First-principles data

r2SCAN gives KIBr2 (P63/mmc) a unit cell volume (8 atoms) of 389.5 Å³.
r2SCAN gives LaP3O9 (C2221) a unit-cell volume of 729.0 Å³ and a number of formula units Z of 4.
r²SCAN+rVV10 gives CoSO3·5H2O (P1) a cell volume (20 atoms) of 162.4 Å³ and a volume per atom of 8.120 Å³.
PBEsol predicts that LiPt2S3 (R-3m) has a unit cell volume (hexagonal axes, 36 atoms) of 669.2 Å³.
r2SCAN predicts that BaCaGa4O8 (P-31m) has a unit-cell volume of 192.1 Å³ and a number of formula units Z of 1.
MACE-MPA-0 (machine-learned potential) gives Cu2HgGeS4 (C2) a conventional cell volume of 329.5 Å³, a number of formula units Z of 2 and a volume per atom of 20.60 Å³.
r²SCAN+U predicts that CH3CeO7S (P43) has a volume of the conventional unit cell of 574.1 Å³, a number of formula units Z of 4 and a volume per atom of 11.04 Å³.
PET-OMat-S (machine-learned potential) predicts that Sr2Fe3O3S2 (Pbam) (remark: doubtful: it relaxed to a cell whose proportions differ from the given one's by over 8%) has a conventional cell volume of 318.9 Å³ and a number of atoms in the cell of 20.
PET-OMat-S (machine-learned potential) predicts that Hg2SSe (Cm) has a unit cell volume of 231.3 Å³ and a number of formula units Z of 2.
B3LYP+SOC predicts that Ag2CdSiSe4 (I-42m) has a volume of the unit cell (16 atoms) of 437.1 Å³.
r2SCAN gives Mn2CoPt9 (P-3m1) (remark: not the ground state) a unit cell volume of 177.7 Å³, a number of formula units Z of 1 and a volume per atom of 14.81 Å³.
r²SCAN+rVV10 predicts that CaGaP (Pnma) has a conventional cell volume of 257.8 Å³ and a number of atoms in the cell of 12.
r2SCAN gives Al3B5N8 (Cm) a unit-cell volume (Z = 2) of 241.2 Å³ and a volume per atom of 7.538 Å³.
PET-OMAD-S (machine-learned potential) predicts that Hf5N4 (I4/m) has a volume of the unit cell (Z = 2) of 227.0 Å³ and a volume per atom of 12.61 Å³.
HSE06 predicts that Al11O15N (P1) has a volume of the unit cell (Z = 1) of 247.1 Å³.
PBEsol gives In2Ga3P5 (R3m) a unit cell volume (hexagonal axes) of 665.1 Å³ and a number of formula units Z of 3.
PBEsol gives MoFeB2 (Pnma) a unit cell volume of 144.9 Å³, a number of formula units Z of 4 and a volume per atom of 9.058 Å³.
SevenNet-0 (machine-learned potential) gives SnSi3Ge4 (P-43m) a unit cell volume of 187.0 Å³ and a number of atoms in the cell of 8.
r2SCAN gives CaPd3B (Pm-3m) a volume of the unit cell (5 atoms) of 78.26 Å³.
r²SCAN+U predicts that Ca8Ti5Re3O24 (P-1) has a cell volume (40 atoms) of 456.0 Å³.
BEEF-vdW predicts that Mg3Sn5O13 (P-1) has a unit cell volume (Z = 2) of 514.9 Å³.
r2SCAN predicts that BaCuSb (P63/mmc) has a unit cell volume of 175.4 Å³ and a number of atoms in the cell of 6.
r2SCAN predicts that GdV (P-1) has a cell volume V (Z = 40) of 1903 Å³.
r²SCAN+rVV10 predicts that CsSr4YAs4 (P21/c) has a cell volume V (40 atoms) of 1307 Å³.